Simulation summary

Compound	Space group	Case	Method	Remark	Result	lab value
Ho2SbO2	I4/mmm	-	r2SCAN meta-GGA	-	reflectance (450 nm) 13 %; reflectance (550 nm) 44 %; reflectance (633 nm) 65 %; reflectance (650 nm) 66 %	-
alpha-lithium oxide	-	-	DFT-LDA	-	bulk modulus 86 GPa	bulk modulus 89 GPa (room temperature or extrapolated to static limit)
(10-11) Zr8C5N3 surface	R-3m	half a layer of Zr termination above C3N	r2SCAN meta-GGA	-	work function 3.1 eV	-
Na3Bi2CrSe6	C2/m	-	r2SCAN + SOC	-	magnetic anisotropy constant 0.0047 MJ/m³; magnetic anisotropy energy 0.0085 meV per magnetic atom; spin magnetisation 0.12 T	-
(100) SrPtAuAl5 surface	Imm2	SrPtAuAl5 termination above SrPtAuAl5	r2SCAN meta-GGA	-	tensile surface stress averaged over directions 1.6 N/m	-
NaTaSiO5	C2/c	-	r2SCAN meta-GGA	-	computed band gap 4.4 eV	-
CuSbS	Pmn21	-	HSE06 hybrid DFT	-	computed band gap 0.0 eV	-
SnCdSeTe	P63mc	-	rVV10	-	computed band gap 0.4 eV	-
VF3 (vanadium(III) fluoride)	P21/c	-	r2SCAN + SOC	-	orbital moments (spins along b, V) -0.035 μB	-
CsAgHfTe3	P21/m	Co on Hf's site	r2SCAN+rVV10 with HSE06 band edges	further charges may be stable	unpaired electrons (charge 0) 1; unpaired electrons (charge -2) 3	-
LaRh	Cmcm	-	HSE06+D3	-	formation energy -0.9 eV/atom	formation enthalpy -113 kJ/mol (298 K, high temperature calorimetry)
BeIBr	Ima2	-	r2SCAN+rVV10	-	mean Bader charge (Be) 1.66 e; mean Bader charge (I) -0.79 e; mean Bader charge (Br) -0.86 e	-